Calculated properties

crystal; space group; method; result
V8Al2YBaCsSi14O46; P1; r2SCAN+U+rVV10; unit cell volume (Z = 1) 1315 Å³
SnPb4Ge5; Imm2; PBEsol; "volume of the conventional unit cell 616.0 Å³; number of atoms in the cell 20"